First-principles data

Tm2O2S (P-3m1), at 600 K
functional: r²SCAN
lattice thermal conductivity within one 100 nm grain (a): 6.0 W/(m K)
lattice thermal conductivity within one 100 nm grain (b): 6.0 W/(m K)
lattice thermal conductivity within one 100 nm grain (c): 3.0 W/(m K)

CaSO4 (P6422), at 600 K
functional: r²SCAN
lattice thermal conductivity within one 100 nm grain (a): 1.2 W/(m K)
lattice thermal conductivity within one 100 nm grain (b): 1.2 W/(m K)

MnAlO(PO4) (P21/c), at 300 K
functional: r2SCAN+U
lattice thermal conductivity within one 100 nm grain (a): 3.0 W/(m K)
lattice thermal conductivity within one 100 nm grain (b): 3.2 W/(m K)
lattice thermal conductivity within one 100 nm grain (c): 4.2 W/(m K)

terbium cobalt oxide (TbCoO3) (Pnma), at 600 K
functional: r2SCAN+U
lattice thermal conductivity within one 100 nm grain (a): 3.5 W/(m K)
lattice thermal conductivity within one 100 nm grain (b): 3.5 W/(m K)
lattice thermal conductivity within one 100 nm grain (c): 3.3 W/(m K)

cesium copper sulfide (CsCu3S2) (P-3m1), at 300 K
functional: r2SCAN+rVV10
lattice thermal conductivity within one 100 nm grain (a): 1.9 W/(m K)
lattice thermal conductivity within one 100 nm grain (b): 1.9 W/(m K)
lattice thermal conductivity within one 100 nm grain (c): 1.2 W/(m K)

tin oxide (Sn3O4) (P42/mbc), at 600 K
functional: r²SCAN
lattice thermal conductivity within one 100 nm grain (a): 1.8 W/(m K)
lattice thermal conductivity within one 100 nm grain (b): 1.8 W/(m K)
lattice thermal conductivity within one 100 nm grain (c): 3.5 W/(m K)

Ca2B2O5 (P21/c), at 600 K
functional: r²SCAN
lattice thermal conductivity within one 100 nm grain (a): 2.2 W/(m K)
lattice thermal conductivity within one 100 nm grain (b): 1.8 W/(m K)
lattice thermal conductivity within one 100 nm grain (c): 1.8 W/(m K)

calcium cobalt oxide (Ca2Co3O8) (P-1), at 600 K
functional: r2SCAN+U
lattice thermal conductivity within one 100 nm grain (a): 6.9 W/(m K)
lattice thermal conductivity within one 100 nm grain (b): 6.7 W/(m K)
lattice thermal conductivity within one 100 nm grain (c): 4.8 W/(m K)

strontium manganese titanium oxide (Sr4MnTiO8) (Cmmm), at 300 K
functional: r2SCAN+U
lattice thermal conductivity within one 100 nm grain (a): 5.6 W/(m K)
lattice thermal conductivity within one 100 nm grain (b): 3.8 W/(m K)
lattice thermal conductivity within one 100 nm grain (c): 5.5 W/(m K)

Na2Er2B2TeO10 (P21/c), at 600 K
functional: r²SCAN
lattice thermal conductivity within one 100 nm grain (a): 1.4 W/(m K)
lattice thermal conductivity within one 100 nm grain (b): 1.6 W/(m K)
lattice thermal conductivity within one 100 nm grain (c): 2.0 W/(m K)

Sr2Cu(HSeO3)2(SeO3)2 (P-1), at 300 K
functional: r²SCAN
lattice thermal conductivity within one 100 nm grain (a): 2.0 W/(m K)
lattice thermal conductivity within one 100 nm grain (b): 1.5 W/(m K)
lattice thermal conductivity within one 100 nm grain (c): 1.3 W/(m K)

Sr4Mn3O8Cl2 (I4/mmm), at 300 K
functional: r2SCAN+U+rVV10
lattice thermal conductivity within one 100 nm grain (a): 5.7 W/(m K)
lattice thermal conductivity within one 100 nm grain (b): 5.7 W/(m K)
lattice thermal conductivity within one 100 nm grain (c): 1.3 W/(m K)

PdSe6Br2 (P-1), at 300 K
functional: r2SCAN+rVV10
lattice thermal conductivity within one 100 nm grain (a): 0.59 W/(m K)
lattice thermal conductivity within one 100 nm grain (b): 1.0 W/(m K)
lattice thermal conductivity within one 100 nm grain (c): 1.1 W/(m K)

Ba3Cr2MoO9 (P63/mmc), at 600 K
functional: r2SCAN+U
lattice thermal conductivity within one 100 nm grain (a): 2.4 W/(m K)
lattice thermal conductivity within one 100 nm grain (b): 2.4 W/(m K)
lattice thermal conductivity within one 100 nm grain (c): 2.8 W/(m K)

K2Zr(IO3)6 (R-3), at 300 K
functional: r²SCAN
lattice thermal conductivity within one 100 nm grain (a): 1.1 W/(m K)
lattice thermal conductivity within one 100 nm grain (b): 1.1 W/(m K)
lattice thermal conductivity within one 100 nm grain (c): 1.1 W/(m K)

gallium sulfide (Ga7S10) (R32), at 600 K
functional: r²SCAN
lattice thermal conductivity within one 100 nm grain (a): 1.1 W/(m K)
lattice thermal conductivity within one 100 nm grain (b): 1.1 W/(m K)
lattice thermal conductivity within one 100 nm grain (c): 2.0 W/(m K)